First-principles data

r2SCAN+rVV10 gives GeTaTe4 (Cmc21) a conventional cell volume (Z = 4) of 679.4 Å³.

vdW-DF2 gives Ga3AlP2Sb2 (R3m) a conventional cell volume (hexagonal axes) of 658.6 Å³ and a number of formula units Z of 3.

r2SCAN gives TaVCSi (R3m, No. 160) a conventional cell volume (hexagonal axes) of 153.9 Å³ and a number of atoms in the cell of 12.

r2SCAN gives NiPt5Cu4 (P4/mmm) a conventional cell volume of 134.1 Å³ and a number of atoms in the cell of 10.

r2SCAN gives FeCo4Ni7 (P-1) a conventional cell volume (12 atoms) of 128.4 Å³.

PBE+U gives MoV2Ba3O9 (P1, No. 1) a conventional cell volume (Z = 2) of 414.6 Å³ and a volume per atom of 13.82 Å³.

CHGNet 0.3.0 (machine-learned potential) predicts that V2ScCs3O8 (P-3m1, No. 164) has a conventional cell volume (14 atoms) of 263.6 Å³ and a volume per atom of 18.83 Å³.

r2SCAN+U+rVV10 gives MoCrF7 (P-1, No. 2) a conventional cell volume of 479.2 Å³ and a number of atoms in the cell of 36.

PBE gives lithium bismuthate (R-3, No. 148) a conventional cell volume (hexagonal axes) of 391.5 Å³ and a number of formula units Z of 6.

vdW-DF3-opt1 predicts that CoRu4WTa2 (C2/m, No. 12) has a conventional cell volume of 229.8 Å³ and a number of formula units Z of 2.

PBE+D3(BJ) gives AlB5N5P (P3m1, No. 156) a conventional cell volume (12 atoms) of 110.1 Å³ and a volume per atom of 9.178 Å³.

r2SCAN0 predicts that Ca3Sn2PbSe6 (C2/m) has a conventional cell volume (Z = 2) of 649.2 Å³.

r2SCAN+D3(BJ)-ATM predicts that SnGeSi2O8 (Pm, No. 6) has a conventional cell volume of 109.6 Å³ and a number of formula units Z of 1.

PET-OMat-S+D3(BJ) (machine-learned potential) predicts that IrNaSe2 (R-3m, No. 166) has a conventional cell volume (hexagonal axes, Z = 3) of 238.4 Å³.

r2SCAN gives Ag3As2O6 (P63/mcm, No. 193) a conventional cell volume (Z = 2) of 278.1 Å³.

vdW-DF-cx gives type-II clathrate Na3Si17 a conventional cell volume of 3200 Å³ and a number of atoms in the cell of 160.

SevenNet-0 (machine-learned potential) gives TaZrC2 (R-3m, No. 166) a conventional cell volume (hexagonal axes, 12 atoms) of 145.2 Å³.

PBE+D3(BJ) predicts that 2H-niobium(IV) sulfide has a conventional cell volume of 112.4 Å³ and a number of atoms in the cell of 6.

PBEsol gives PtSiS (Pca21, No. 29) a conventional cell volume of 191.9 Å³ and a number of formula units Z of 4.

r2SCAN predicts that dititanium carbide (P-3m1, No. 164) has a conventional cell volume of 39.85 Å³ and a number of atoms in the cell of 3.

PBEsol gives KCsSe (P42/mmc, No. 131) a conventional cell volume of 258.6 Å³ and a number of atoms in the cell of 6.

r2SCAN+D4 predicts that C6H2O2Cl4 (P21/c, No. 14) has a conventional cell volume of 404.0 Å³ and a number of formula units Z of 2.

PET-OMAD-S (machine-learned potential) predicts that Hg3CdS2TeSe (Imm2, No. 44) has a conventional cell volume (32 atoms) of 904.0 Å³.

r2SCAN+rVV10 predicts that TiGaSbO6 (P321, No. 150) has a conventional cell volume (27 atoms) of 278.6 Å³.